Computed values

TlHfSe2Cl [P21/m], (100) surface, 8.2 Å film by HSE12 -> computed lowest direct bandgap 2.658 eV
orthorhombic ErCuS2 [Pnma, no. 62] by r²SCAN -> Vzz at the Cu nucleus -3.09 ×10²¹ V/m², EFG asymmetry parameter η at the Cu site 0.08, Cu NQCC (absolute value) 16.5 MHz, position of the highest-frequency peak in the copper NQR spectrum 8.24 MHz
tetragonal MgNiPdF6 [P4_2nm, no. 102] by r2SCAN+U and HSE06 -> maximum thickness-shear electromechanical coupling coefficient k² 0.0 %, maximum e31,f 0.03 C/m², maximum energy harvesting figure of merit 0.01 GPa
amorphous Zr61Sr39 oxide by r2SCAN+rVV10 (remark: a learned potential made the glass) -> k_min(300 K) in the Cahill-Pohl model 0.85 W/mK, high-T Cahill-Watson-Pohl minimum thermal conductivity 0.94 W/mK, longitudinal sound velocity 5.13 km/s, shear sound velocity 2.57 km/s
O as an interstitial at the interface of ZrSi2(010) on Si(001), 1.69×10¹⁴ per cm² by HSE06 (remark: an idealized interface; the same calculation in r2SCAN failed its lab check) -> ΔSBH for electrons (doped − undoped) -0.07 eV
Rh3NiGa2 [P-3m1], +2.25% shear strain between [0001] and [11-20] by PET-OMat-S (machine-learned potential) -> E_strained − E_unstrained 1.510 meV per atom, shear stress component 1.585 GPa
monoclinic LaWON2 [P2_1/c, no. 14] by r²SCAN -> occupation n_5d per La atom 1.2, centroid of the occupied La 5d PDOS (EF = 0) -4.96 eV, occupation n_4f per La atom 0.3, centroid of the occupied La 4f PDOS (EF = 0) -3.46 eV, occupation n_5d per W atom 3.6, centroid of the occupied W 5d PDOS (EF = 0) -5.05 eV
hexagonal Ba5V3O12Cl [P6_3/m, no. 176] by r²SCAN -> specific isochoric heat capacity cv at T = 298 K 0.389 J g⁻¹ K⁻¹
SrScGa2Al2 [P-3m1] by r²SCAN -> reflectance dip wavelength 410 nm, minimum reflectance of the dip 45 %
perite PbBiO2Cl, at 300 kelvin by r²SCAN -> median vg of heat-carrying phonons along the direction of lowest κ 1.1 km/s, median phonon lifetime (heat-carrying modes, minimum-κ direction) 13 ps
triclinic Li7W5O16 [P-1, no. 2] by r2SCAN+U -> bulk modulus B0 83 GPa
Ti2CrRh [P4/mmm], (100) surface, ending in half a plane of Ti over CrRh by r²SCAN -> μ_loc (topmost Ti atoms) 0.63 Bohr magnetons
trigonal PdTiTeO6 [P-31c, no. 163] by r²SCAN -> stiffness matrix element C11 292 GPa, stiffness matrix element C12 149 GPa, stiffness matrix element C13 80.5 GPa, stiffness matrix element C33 155 GPa, stiffness matrix element C44 56.2 GPa, stiffness matrix element C15 11.1 GPa
tetragonal Pt12AgGa3 [P4/mmm, no. 123] by r²SCAN -> Vzz at the Ag nucleus 0.76 ×10²¹ V/m², EFG asymmetry parameter η at the Ag site 0.00
rhombohedral Cu2MnTi3Se8 [R-3m, no. 166] by r²SCAN -> minimum copper–selenium bond distance d_min 2.37 angstrom, minimum titanium–selenium bond distance d_min 2.56 angstrom, minimum manganese–selenium bond distance d_min 2.60 angstrom
Mg3Au2Ge [P4/mmm] by r²SCAN -> DOS at the Fermi level 0.29 per eV per atom